Task: estimate the r²SCAN result for SrGd2Al2O7 (I4/mmm).
Answer: unit-cell volume 271.2 Å³ and number of atoms in the cell 24

Q: What does PBEsol give for RuO2 (Fm-3m)?
A: The conventional cell volume is 108.7 Å³, the number of formula units Z is 4 and the volume per atom is 9.062 Å³.

Task: estimate the r2SCAN+U result for MgMnF4 (P21/c).
Answer: unit-cell volume 143.6 Å³, number of atoms in the cell 12 and volume per atom 11.97 Å³

Q: What does PBE give for Al3Pt2 (R-3m)?
A: The volume of the conventional unit cell (hexagonal axes, Z = 3) is 237.5 Å³ and the volume per atom is 15.83 Å³.